Calculated properties

At the PBE+U level, DyFeO3 (Pnma) shows a conventional cell volume (20 atoms) of 231.4 Å³.
At the DFT-r2SCAN level, CoNb2Si2 (Immm) shows a conventional cell volume of 140.4 Å³ and a number of atoms in the cell of 10.
At the MACE-MPA-0 (machine-learned potential) level, Ag2Ga (Cmcm) shows a conventional cell volume (12 atoms) of 210.8 Å³.
According to PET-OMAD-S (machine-learned potential), TaNbN2 (P-6m2) has a conventional cell volume of 41.76 Å³ and a number of formula units Z of 1.
At the r2SCAN+U level, molybdenum(III) fluoride (MoF3) (Fd-3m) shows a conventional cell volume (64 atoms) of 1348 Å³.
According to CHGNet 0.3.0 (machine-learned potential), tetragonal scheelite bismuth vanadium tetraoxide has a conventional cell volume of 316.0 Å³ and a number of atoms in the cell of 24.
At the DFT-PBEsol level, BAl2PSb2 (Imm2) shows a conventional cell volume of 263.2 Å³, a number of formula units Z of 2 and a volume per atom of 21.93 Å³.
At the DFT-HSE06 level, ReTaBaNaO6 (P4/nmm) shows a conventional cell volume (20 atoms) of 254.4 Å³ and a volume per atom of 12.72 Å³.
At the DFT-r2SCAN level, AlRh4Hf3 (P4/mmm) shows a conventional cell volume of 130.9 Å³, a number of formula units Z of 1 and a volume per atom of 16.36 Å³.
At the r2SCAN+U level, Ba2Mn2Fe7GaO16 (P2) shows a conventional cell volume of 727.4 Å³ and a number of atoms in the cell of 56.
At the DFT-PBEsol level, Sc2YN3 (Immm) shows a conventional cell volume (12 atoms) of 146.7 Å³.
At the AM05 level, AlN (F-43m) shows a conventional cell volume (Z = 4) of 84.28 Å³ and a volume per atom of 10.54 Å³.
At the DFT-r2SCAN level, Nb2VGeSi5 (I4mm) shows a conventional cell volume of 258.2 Å³ and a number of atoms in the cell of 18.
At the r2SCAN+rVV10 level, CdTlSb (Pnma) shows a conventional cell volume of 344.2 Å³, a number of atoms in the cell of 12 and a volume per atom of 28.68 Å³.
At the DFT-HSE06 level, CuAlW2O8 (C2/c) shows a conventional cell volume (48 atoms) of 507.5 Å³.
At the r2SCAN+rVV10 level, AuLuTe2 (P-42_1m) shows a conventional cell volume of 217.0 Å³ and a number of atoms in the cell of 8.
At the DFT-r2SCAN level, scheelite-type LuVO4 (I41/a) shows a conventional cell volume (Z = 4) of 273.2 Å³.
At the DFT-HSE06 level, IrTi (Cmmm) shows a conventional cell volume (8 atoms) of 117.7 Å³.
At the r2SCAN+U level, double perovskite ReNiSr2O6 shows a conventional cell volume (20 atoms) of 243.6 Å³.
According to DFT-PBEsol, NiPtFeMn (P4mm) (remark: not the ground state) has a conventional cell volume of 51.04 Å³ and a number of atoms in the cell of 4.
According to r2SCAN+rVV10, PaLaSe4 (P4/mmm) has a conventional cell volume of 164.4 Å³, a number of formula units Z of 1 and a volume per atom of 27.40 Å³.
According to TM, L21 AlNi2Mn has a conventional cell volume (Z = 4) of 187.1 Å³.
At the DFT-r2SCAN level, PtRhY (Imma) shows a conventional cell volume (Z = 4) of 217.0 Å³.
At the EAM (force field) level, elemental iron (Fe) (I4/mmm) (remark: doubtful) shows a conventional cell volume of 23.89 Å³ and a number of atoms in the cell of 2.
According to DFT-r2SCAN, Y5Sb4 (Cmce) has a conventional cell volume of 1022 Å³ and a number of atoms in the cell of 36.
At the r2SCAN+U level, Mn3Li2F8 (P-1) shows a conventional cell volume of 151.7 Å³, a number of atoms in the cell of 13 and a volume per atom of 11.67 Å³.
At the DFT (LDA) level, ordered Hf0.5Zr0.5O2 (P-4m2) shows a conventional cell volume (6 atoms) of 64.14 Å³.
At the DFT-HSE06 level, Sn3Zr2LiSbO13 (P2_1) shows a conventional cell volume (Z = 2) of 470.4 Å³.
According to PET-MAD-S 1.6 (machine-learned potential), Zr4GeCdC2 (P-6m2) has a conventional cell volume of 139.7 Å³ and a number of formula units Z of 1.
At the DFT-PBE level, PtMnGe (P-62m) shows a conventional cell volume (9 atoms) of 139.5 Å³.
According to DFT-r2SCAN, Ga2Au3 (P-3m1) has a conventional cell volume of 94.64 Å³ and a number of formula units Z of 1.
According to DFT-PBEsol, Al4PAsSb2 (P3m1) has a conventional cell volume of 201.7 Å³, a number of formula units Z of 1 and a volume per atom of 25.22 Å³.